Within HSE06 hybrid DFT, palladium aluminum telluride (PdAlTe$_4$) (C2/m, #12) (-2.4% biaxial strain parallel to (001), zero out-of-plane strain) is found to have a calculated band gap of 0.00 eV.
Within HSE06 hybrid DFT, 2H-VS$_2$ is found to have a calculated band gap of 0.64 eV.